Crystal & Symmetry & Functional & ω$_{p}$ [eV] & r.m.s. Fermi speed [×10⁵ m/s] & Resistivity–mean free path product (ρλ) [×10⁻¹⁶ Ω m²] & Smallest principal plasma frequency [eV] & ω$_{p}$,max [eV] & Product of bulk resistivity and mean free path (ρ$_{0λ}$) along the optimal axis [×10⁻¹⁶ Ω m²] \\
\hline
NiCoSe$_{4}$ & P2/m, No. 10 & r2SCAN+rVV10 & 3.74 & 5.41 & 20.3 & 2.79 & 4.30 & 15.9 \\